Calculations on tetragonal silver indium ditelluride (AgInTe2) (space group I-42d) with DFT-r2SCAN yield a volume of the unit cell (Z = 4) of 545.5 Å³.